DFT results

Task: estimate the r2SCAN+U result for Sr3CuSb2O9 [C2/m].
Answer: average spin moment per Cu atom including induced moments 1 μB

Q: What does r2SCAN+U give for AlVSbO6 [P4_2nm]?
A: The average spin moment per V atom including induced moments is 1 μB.

Task: estimate the r²SCAN result for RhPd3Pt2 [P4/mmm].
Answer: average spin moment per Rh atom including induced moments 1.14 μB

Q: What does r²SCAN give for MnPdRuO6 [C2/c]?
A: The average spin moment per Mn atom including induced moments is 3.72 μB and the average spin moment per Ru atom including induced moments is 2.72 μB.

Task: estimate the r2SCAN+U result for MnGa2MoO6 [C2/c].
Answer: average spin moment per Mn atom including induced moments 5 μB and average spin moment per Mo atom including induced moments 2 μB

Task: estimate the r2SCAN+rVV10 result for C16H28CuN2O10S4 [P-1].
Answer: average spin moment per Cu atom including induced moments 1 μB

Task: estimate the r2SCAN+U result for Sr3InCrO6 [R-3c].
Answer: average spin moment per Cr atom including induced moments 3 μB

Q: What does r2SCAN+U give for ZrV2F8 [C2/m]?
A: The average spin moment per V atom including induced moments is 3 μB.